Compound & Space group & Case & Functional & Remark & Result \\
\hline
Fe1 O6 Sr2 Ta1 & Fm-3m, #225 & - & CHGNet 0.3.0 (machine-learned potential) & not the ground state & highest Γ-point phonon frequency of the simulation cell 872.8 cm⁻¹ \\
Y4RuCu2Zn & R-3m & - & DFT (r2SCAN) & - & elastic stiffness C11 128 GPa; elastic stiffness C12 60.6 GPa; elastic stiffness C13 53.2 GPa; elastic stiffness C33 138 GPa; elastic stiffness C44 34.2 GPa; elastic stiffness C14 -1.0 GPa \\
ordered Hg0.5Cd0.5S (110) & Pna21, #33 & CdS termination above HgS, from the bulk band edges & hybrid DFT (HSE06) & - & surface ionization energy 6.3 eV \\
Er5Bi3 & Pnma & - & r2SCAN+rVV10 & - & E_form -0.8 eV/atom \\
raspite (PbWO4) & P21/c & at 300 K & DFT (r2SCAN) & - & cubic-to-harmonic force ratio in percent at classical thermal displacements 14; percent of heat-carrying phonon scattering due to four-phonon processes 13; Wigner coherence term as a percentage of total κL 22 \\
As1 F1 S1 & P21/m, #11 & Cl incorporated on the S sublattice & hybrid DFT (HSE06) & - & (0/+1) CTL above the VBM 1.26 eV; (0/+1) CTL below the CBM 2.18 eV; (-1/0) CTL above the VBM 2.30 eV; (-1/0) CTL below the CBM 1.15 eV \\
Ag1 Cl8 Fe2 Rb1 & C2/m, #12 & - & r2SCAN+U+rVV10 & - & largest sphere-integrated spin magnetic moment 3.88 μ_B \\
TiNbSi2Sb2 & P4mm & - & DFT (r2SCAN) & - & E_form -0.5 eV/atom \\
ordered PbS0.5Se0.25Te0.25 & I-4m2, #119 & pressure: 0.5 GPa & PET-OMAD-S (machine-learned potential) & - & mean atomic volume 28 Å³/atom \\
ScMgPd2 & Fm-3m & - & DFT (r2SCAN) & - & interband ε2 at 3 eV 6.9; interband ε2 at 5 eV 9.2 \\
Ag3 Ge1 Mg2 & P63/mmc, #194 & - & DFT (r2SCAN) & - & E_form -0.1 eV/atom \\
Ba3 Co1 O5 & I4/mcm, #140 & - & DFT (r2SCAN) & the magnetic order is undecided & largest atomic magnetic moment 2.93 μ_B; saturation magnetic polarisation Js 0.38 T; energy of the lowest non-ferromagnetic order relative to the ferromagnetic state -2 meV per magnetic atom \\
Mg1 Na2 Pu1 Te4 & P2/m, #10 & - & r2SCAN+rVV10 & - & convex hull distance ΔE_hull 43 meV atom⁻¹; E_coh 3.34 eV/atom; density 5.66 g/cm3; ΔHf (incl. SOC) -1.119 eV/atom \\
Al1 Co3 Y2 & P63/mmc, #194 & - & DFT (r2SCAN) & - & Curie temperature (Tc) 808 K; TMF 1340 K; Curie-Weiss temperature θCW 1340 K; spin-wave bandwidth 798 meV \\
η-carbide-type Ti4Cu2O & - & Cd incorporated on the Ti sublattice (6-fold site), sublattice concentration 1/16 & PBEsol+DMFT & - & largest screened d-shell local moment in the paramagnetic phase 0.449 μ_B; largest equal-time local magnetic moment of any d shell 1.690 μ_B \\
Al2 Pd1 Y1 & Cmcm, #63 & - & DFT (r2SCAN) & - & average Bader volume of Y 16.0 Å^3; average Bader volume of Pd 31.3 Å^3; average Bader volume of Al 14.4 Å^3 \\